Simulation summary

* NaCeP2Se6 in P21/c: r²SCAN+D4 net moment per formula unit 1.0 μB
* InMnMgS4 in #74: r2SCAN net moment per formula unit 4.00 μB
* In2Co6CN in #225: HSE12s (remark: another spin order may be lower) net moment per formula unit 8.83 μB
* AgV3O6 in #3: PBE+U (remark: another spin order may be lower) net moment per formula unit 4.0 μB
* VNpBa2S6 in #12: r2SCAN net moment per formula unit 4.0 μB
* TlAu3K2 in #194: r2SCAN net moment per formula unit 0.00 μB
* FeGaAs2O8 in #82: r²SCAN+U net moment per formula unit 0.00 μB
* Ru5MoV6 in #65: r2SCAN net moment per formula unit 2.91 μB
* OsV5Si2 in #115: r2SCAN net moment per formula unit 0.00 μB
* HfVSe3Te in Cm: PBEsol (remark: another spin order may be lower) net moment per formula unit 1.27 μB
* Ba2ScNpO6 in C2/m: r2SCAN net moment per formula unit 2.0 μB
* manganese(II) oxide in #166: PBEsol net moment per formula unit 0.00 μB